Calculations on Zr4IrPt3Ga2Al2 (#44) with DFT-r2SCAN yield a unit-cell volume of 414.3 Å³, a number of atoms in the cell of 24 and a volume per atom of 17.26 Å³.
Calculations on Zr4CoGa (#124) with DFT-r2SCAN yield a unit-cell volume (Z = 2) of 233.4 Å³.
Calculations on HfTaP2 (Pmmn) with DFT-r2SCAN yield a unit-cell volume of 131.8 Å³ and a number of formula units Z of 2.
With HSEsol, we obtain for Ti2NiAu (#99) a unit-cell volume (Z = 1) of 58.41 Å³ and a volume per atom of 14.60 Å³.
Calculations on Ca2HFCl2 (P-4m2) with TPSS yield a unit-cell volume (6 atoms) of 101.6 Å³ and a volume per atom of 16.94 Å³.
Calculations on CsNa3In4Te8 (#124) with r²SCAN+rVV10 yield a unit-cell volume of 1049 Å³ and a number of formula units Z of 2.
With PBEsol0, we obtain for BaCN2 (#166) a unit-cell volume (hexagonal axes) of 238.1 Å³, a number of atoms in the cell of 12 and a volume per atom of 19.84 Å³.
Calculations on Co7Ni2 (#162) with DFT-PBEsol yield a unit-cell volume of 93.57 Å³ and a number of formula units Z of 1.
Calculations on CoSiSb (Pmn21) with DFT-r2SCAN yield a unit-cell volume (Z = 2) of 99.90 Å³ and a volume per atom of 16.65 Å³.
Calculations on CuAlO2 (#160) with rigid-ion Morse (force field) yield a unit-cell volume (hexagonal axes, 12 atoms) of 112.2 Å³ and a volume per atom of 9.348 Å³.
With DFT-PBEsol, we obtain for CuPt-ordered Ga2AsSb a unit-cell volume (hexagonal axes) of 307.4 Å³ and a number of formula units Z of 3.
With DFT-r2SCAN, we obtain for Y3Ag4Ga2 (#12) a unit-cell volume of 386.6 Å³ and a number of atoms in the cell of 18.
With MACE-MPA-0 (machine-learned potential), we obtain for CsNaNiF6 (F-43m) a unit-cell volume (36 atoms) of 628.7 Å³.
With DFT-r2SCAN, we obtain for Na (Im-3m) a unit-cell volume of 75.45 Å³, a number of atoms in the cell of 2 and a volume per atom of 37.73 Å³.
With SevenNet-l3i5 (machine-learned potential), we obtain for LaYO3 (#155) a unit-cell volume (hexagonal axes) of 490.1 Å³ and a number of atoms in the cell of 30.
Calculations on Th2C (#166) with vdW-DF-cx yield a unit-cell volume (hexagonal axes, Z = 3) of 213.0 Å³.
Calculations on Pd2B (#58) with DFT-PBEsol yield a unit-cell volume of 74.52 Å³ and a number of formula units Z of 2.
Calculations on La2O2Te (#139) with r²SCANh yield a unit-cell volume of 224.2 Å³ and a number of atoms in the cell of 10.
With DFT-PBEsol, we obtain for TiNbCN (#156) a unit-cell volume of 41.99 Å³, a number of atoms in the cell of 4 and a volume per atom of 10.50 Å³.
Calculations on AgGaNBr (#160) with DFT-PBEsol yield a unit-cell volume (hexagonal axes) of 203.1 Å³ and a number of atoms in the cell of 12.
With r²SCAN+rVV10, we obtain for NbBi2 (#12) a unit-cell volume (Z = 4) of 300.6 Å³ and a volume per atom of 25.05 Å³.
With DFT-PBE, we obtain for Bi3Sb (#8) a unit-cell volume (Z = 2) of 285.3 Å³ and a volume per atom of 35.67 Å³.
With DFT-r2SCAN, we obtain for Sc3Ti2Ge3 (#62) a unit-cell volume of 603.5 Å³ and a number of atoms in the cell of 32.
With DFT-r2SCAN, we obtain for Fe6Zn2C (P4/mmm) a unit-cell volume (9 atoms) of 103.1 Å³ and a volume per atom of 11.46 Å³.
Calculations on cubic BAs (#216) with DFT-r2SCAN yield a unit-cell volume (Z = 4) of 109.7 Å³.
With r²SCAN+U, we obtain for BiFeIn2O6 (#146) a unit-cell volume (hexagonal axes, 30 atoms) of 388.5 Å³.
Calculations on C15H8ClNO2 (#2) with r²SCAN+rVV10 yield a unit-cell volume of 541.6 Å³ and a number of atoms in the cell of 54.
Calculations on CaY2O4 (#227) with MACE-MPA-0+D3(BJ) (machine-learned potential) yield a unit-cell volume (Z = 8) of 890.9 Å³ and a volume per atom of 15.91 Å³.
With DFT-r2SCAN, we obtain for Ba2Ta2O7 (#12) a unit-cell volume (Z = 2) of 450.5 Å³.
Calculations on CrN (#139) with DFT-PBEsol yield a unit-cell volume of 33.98 Å³ and a number of formula units Z of 2.
With SevenNet-l3i5 (machine-learned potential), we obtain for Y2Ni3B6 (#65) a unit-cell volume of 233.3 Å³ and a number of formula units Z of 2.
Calculations on Ba5Bi6O18 (C2/c) with DFT-r2SCAN yield a unit-cell volume of 1919 Å³ and a number of formula units Z of 4.